compound	symmetry	theory	result
AgPN2	I-42d	PBEsol on HSE06 bands + SOC	electron mobility at 300 K (mean over directions) 231.1 cm²/(V s); electron mobility at 300 K (in the basal plane) 242.5 cm²/(V s); electron mobility at 300 K (along c) 208.2 cm²/(V s); hole mobility at 300 K (mean over directions) 37.39 cm²/(V s); hole mobility at 300 K (in the basal plane) 36.80 cm²/(V s); hole mobility at 300 K (along c) 38.56 cm²/(V s)
Ni₈GaSi	P4/m, tetragonal	r²SCAN+rVV10	energy of formation -0.25 eV per atom